Calculated properties

## TiSiC2 [P3m1], +1% uniaxial strain along [1-100]
r2SCAN results
a-axis lattice constant: 3.260 Å
lattice parameter c: 5.119 Å
mass density: 3.544 g/cm³
average nearest-neighbor distance: 1.916 Å
minimum first-shell distance around Ti: 1.975 Å
distance from titanium to the furthest atom in its first coordination sphere: 2.116 Å